r²SCAN predicts that Pd6PtGe2 [R-3m] has a Fermi-level DOS including spin-orbit effects of 0.42 per eV per atom.

r²SCAN predicts that Mo$_4$PdTa$_5$ [P4/mmm] has a calculated band-gap energy (incl. SOC) of 0.00 eV.

r²SCAN+rVV10 gives AlBa$_2$MnS$_5$ [Cmc2$_1$] a m$_h$* along a of 0.72 mₑ and a hole effective mass along [001] of 30 mₑ.

HSE predicts that Rb6AlP3 [P21/m] has a calculated smallest direct gap of 1.36 eV and a calculated band-gap energy (incl. SOC) of 1.24 eV.